DFT results

compound & space group & system & lab value & method & magnetic moment per atom [Bohr magnetons per atom] \\
\hline
CuCd2(PO4)2 & P-1 & - & - & r2SCAN+U & 0.00 \\
Eu2BiSb2 & Immm & +2% uniaxial strain along [010], other dimensions held & - & GGA-PBEsol & 2.71 \\
FeB-type MnB & Pnma & +2% biaxial strain in the (100) plane, other dimensions held & unstrained MnB (Pnma): saturation moment per atom 0.96 μB (0 K) & TM & 0.99 \\
PaLuO$_4$ & P4/mmm, no. 123 & - & - & HSE06 hybrid DFT & 0.00 \\
ZnRb$_2$I$_4$ & P2$_1$/m, no. 11 & - & - & r2SCAN meta-GGA & 0.00 \\
Ba4Pd3O9 & P1 & - & - & r2SCAN meta-GGA & 0.00 \\
Mo$_2$NaRbO$_4$ & P2/m, no. 10 & - & - & r2SCAN+U & 0.00 \\
TlAg$_4$Ac & F-43m, no. 216 & - & - & r2SCAN meta-GGA & 0.00 \\
FeRh3Al2 & P4/mmm & -1.6% biaxial strain in the (001) plane & - & DFT-LDA & 0.64 \\
Cu4BC3N2 & P3m1 & - & - & r2SCAN+rVV10 & 0.00 \\
Pd$_6$RhCr & P4/mmm, no. 123 & - & - & r2SCAN meta-GGA & 0.14 \\
V$_{2}$CrMo & #123 & on the lattice of V2CrMn & - & DFT-LDA & 0.00 \\